| Compound | Symmetry | System | Theory | Longitudinal sound velocity v<sub>l</sub> (polycrystalline) [km s⁻¹] | Polycrystalline shear wave velocity [km s⁻¹] | θ<sub>D</sub> from elastic constants [K] | measured |
|---|---|---|---|---|---|---|---|
| cubic Zn<sub>3</sub>V | Pm-3m | at 8 GPa | PET-OMAD-S (machine-learned potential) | 5.828 | 3.137 | 448.7 | - |
| zincblende BeS | F-43m | +3% uniaxial strain along [111] | PBEsol | 8.629 | 5.225 | 706.2 | - |
| VFe2In | Fm-3m | - | PET-OMAD-S (machine-learned potential) | 5.921 | 2.948 | 421.6 | - |
| Ge | - | - | PET-OMAD-S (machine-learned potential) | 4.681 | 2.731 | 318.0 | longitudinal speed of sound = 5.41 km/s, transverse speed of sound = 3.1 km/s (293 K), Debye temperature = 374 K |
| AlSb | - | - | PBE | 4.644 | 2.658 | 282.1 | longitudinal speed of sound = 4.85 km/s (298 K), transverse speed of sound = 2.84 km/s, Debye temperature = 292 K (zincblende, 300 K) |
| CdTe | - | - | PET-OMAD-S (machine-learned potential) | 3.187 | 1.533 | 157.9 | longitudinal speed of sound = 3.35 km/s (zincblende), transverse speed of sound = 1.7 km/s (zincblende, 300 K), Debye temperature = 163 K (sphalerite, 0 K) |
| rhombohedral TiSiC<sub>2</sub> | R3m | -1% uniaxial strain along [1-100] | PBEsol | 8.736 | 4.121 | 611.4 | - |
| cubic In<sub>3</sub>AlSb<sub>4</sub> | P-43m | - | PET-OMAD-S (machine-learned potential) | 3.630 | 2.011 | 207.8 | - |